* Pb2CaNSb in P4/mmm: PET-OMat-S (machine-learned potential) unit cell volume 126.8 Å³, number of formula units Z 1
* Ga1 Hf1 Ta1 Zn1 in No. 119: DFT-LDA unit cell volume 128.4 Å³, number of formula units Z 2, volume per atom 16.05 Å³
* Be3 Pb1 S3 Se1 in No. 156: r²SCAN+SOC unit cell volume 151.1 Å³, number of atoms in the cell 8
* Cs1 F6 K1 Pb2 in No. 225: DFT (PBE) unit cell volume 928.8 Å³, number of formula units Z 4
* Ag5 Sb1 Sn1 in No. 123: r²SCAN+SOC unit cell volume 145.7 Å³, number of formula units Z 1, volume per atom 20.82 Å³
* Ga1 H6 Ru1 in No. 148: r2SCAN meta-GGA unit cell volume (hexagonal axes) 191.2 Å³, number of formula units Z 3, volume per atom 7.968 Å³
* Cl3 Cs1 In1 in No. 225: r2SCAN meta-GGA unit cell volume (40 atoms) 1336 Å³
* Al1 Mo1 Ni1 Ta1 in No. 216: EAM (force field) unit cell volume (16 atoms) 250.9 Å³
* As5 Ga1 In5 N1 in No. 8: r2SCAN meta-GGA unit cell volume 600.7 Å³, number of atoms in the cell 24
* PbHgZn2S4 in R3m: r²SCAN+rVV10 unit cell volume (hexagonal axes, 24 atoms) 575.0 Å³
* thallium hexafluoroantimonate in No. 148: r2SCAN meta-GGA unit cell volume (hexagonal axes, 24 atoms) 387.1 Å³, volume per atom 16.13 Å³
* Ag2 Ca4 Ir1 N2 Rh1 in No. 139: HSE06 hybrid DFT unit cell volume 389.4 Å³, number of atoms in the cell 20
* Ge3 Si4 Sn1 in No. 215: r2SCAN meta-GGA unit cell volume 181.8 Å³, number of formula units Z 1, volume per atom 22.72 Å³
* Mg3 Pt3 Sb2 Sn1 in No. 44: r2SCAN meta-GGA unit cell volume (18 atoms) 373.7 Å³
* Cl4 Cu2 Zn1 in No. 111: PET-OMat-S (machine-learned potential) unit cell volume (7 atoms) 156.2 Å³
* Cs3 F7 Nb1 in No. 8: r2SCAN meta-GGA unit cell volume 492.4 Å³, number of atoms in the cell 22